Calculated properties

Y2VO4(AsO4) [I-4m2] by r2SCAN -> shear modulus 56.1 GPa, Young's modulus 148 GPa, Poisson ratio 0.32, density 4.52 g/cm³, hydrostatic bulk modulus 136 GPa, universal anisotropy index 2.3
C12H8AgN2O4 [P21/c] by r²SCAN+rVV10 -> electron mass within layers 22 m_e, electron density of states mass 17 m_e, effective density of conduction states at 300 K 1.7e+21 per cm³, distance to the next conduction band of its spin 1.39 eV, hole mass 19 m_e, hole mass within layers 13 m_e
MnWC2 [P63/mmc] by r2SCAN -> Poisson's ratio (Hill average) 0.200, longitudinal speed of sound in a polycrystal 7.940 km/s, transverse speed of sound in a polycrystal 4.861 km/s, elastic Debye temperature 760.0 K
MgCoIrAl [F-43m] by r2SCAN -> volume 13.5 Å³ per atom